{"formula": "Ca₂Hf₅O₁₂", "sg": "P1̄", "xc": "HSE06", "cell volume [Å³]": 237.7, "number of atoms in the cell": 19}
{"formula": "Ga₂InPd₂", "sg": "Cm", "xc": "PBEsol", "cell volume V (10 atoms) [Å³]": 172.0}
{"formula": "Mo₂V", "sg": "Cmcm", "xc": "PET-OMAD-S (machine-learned potential)", "unit-cell volume (12 atoms) [Å³]": 173.9}
{"formula": "InScSe₃", "sg": "Cmc2₁", "xc": "r2SCAN+rVV10", "unit cell volume (Z = 4) [Å³]": 531.2}
{"formula": "Nb₂O₄V", "sg": "P3̄m1", "xc": "r2SCAN", "unit-cell volume (Z = 1) [Å³]": 79.73, "volume per atom [Å³]": 11.39}
{"formula": "CuInS₄Si", "sg": "I4̄", "xc": "PET-OMat-S+D3(BJ) (machine-learned potential)", "cell volume (Z = 2) [Å³]": 295.5}
{"formula": "CaRu2P2", "sg": "I4/mmm", "xc": "r2SCAN", "cell volume V [Å³]": 161.8, "number of atoms in the cell": 10, "volume per atom [Å³]": 16.18}
{"formula": "calcium molybdenum oxide", "sg": "I4₁/amd", "xc": "HSE06", "volume of the conventional unit cell (Z = 4) [Å³]": 360.2}